rigid-ion Morse (force field) gives tetragonal Cu2SrO2 [I41/amd, #141] (remark: doubtful: it relaxed to a cell whose proportions differ from the given one's by over 8%) a volume of 13.7 Å³ per atom.
r²SCAN+rVV10 predicts that Cs2Li2CaI6 [C2/m] has a volume of 43.5 Å³ per atom.
DFT (PBEsol) predicts that orthorhombic Mg2PtGd5La [Amm2, #38] has a volume of 28.2 Å³ per atom.
r²SCAN+D3(BJ)-ATM gives orthorhombic Ti3HfO8 [Immm, #71] (-0.8% uniaxial strain along [100]) a volume of 10.9 Å³ per atom.
rev-vdW-DF2 gives trigonal Ti2ReS2Se4 [P3m1, #156] a volume of 21.1 Å³ per atom.
DFT-LDA predicts that orthorhombic trifluorophosphine sulfide (PSF3) [Pmn21, #31] (at 1.5 GPa) has a volume of 14.9 Å³ per atom.
r2SCAN meta-GGA gives tetragonal Al5Fe4 [P4/m, #83] a volume of 13.4 Å³ per atom.
r2SCAN meta-GGA predicts that orthorhombic InLuO3 [Ibca, #73] has a volume of 13.5 Å³ per atom.
r²SCAN+rVV10 gives C12H12BIN8Pb [P-1] a volume of 11.8 Å³ per atom.
PET-OMat-S (machine-learned potential) gives orthorhombic Ga2Rh2Sr [Fddd, #70] a volume of 21.0 Å³ per atom.
DFT (PBEsol) predicts that cubic AlTiSr2O6 [Fm-3m, #225] has a volume of 11.4 Å³ per atom.
r2SCAN meta-GGA gives tetragonal La2As4O8BrCl [I4/mmm, #139] a volume of 15.3 Å³ per atom.
r²SCAN+U gives monoclinic CrLiNa3SbO6 [C2, #5] a volume of 10.7 Å³ per atom.
r2SCAN meta-GGA predicts that CoPt6In [P4/mmm] has a volume of 15.4 Å³ per atom.
r2SCAN meta-GGA gives tetragonal CSi7 [I-42m, #121] a volume of 17.1 Å³ per atom.
r2SCAN meta-GGA gives orthorhombic SnSr4Se2S3 [Imm2, #44] a volume of 28.6 Å³ per atom.